| formula | space group | theory | bulk resistivity at room temperature [μΩ·cm] |
|---|---|---|---|
| CaMgGa3 | I-4m2, #119 | r²SCAN | 14 |
| B20 PdGa | - | r²SCAN | 15 |
| W2IrPt | Cmmm, #65 | r²SCAN | 16 |
| ordered In0.5Al0.5Ag3 | P-6m2, #187 | r²SCAN | 7 |
| La2CuAu | Amm2, #38 | r²SCAN | 38 |
| TiAl3-type Pd3In | I4/mmm | GGA-PBEsol | 5 |
| Li2CdSn | Fm-3m, #225 | PBEsol + spin-orbit coupling | 20 |
| TiNbMo | P3m1 | r²SCAN | 30 |